Calculated properties

Nb2ThGe2C [P4/mmm] | r2SCAN+rVV10 | conventional cell volume (Z = 1): 106.3 Å³